formula & space group & functional & result \\
\hline
AlGa₂InMg₄Sr₂N₈ & P2/m, #10 & DFT (r2SCAN) & formation energy -0.87 eV/atom \\
scandium iron rhodium silicide (ScFeRhSi₂) & I-4m2, #119 & r2SCAN+SOC & magnetic anisotropy constant 0.20 MJ/m³; magnetic anisotropy energy 0.092 meV per magnetic atom \\